[r2SCAN] NaAgZrS3 [#11]: effective mass of holes in the b direction = 0.67 m₀, mh* along [101] = 2.2 m₀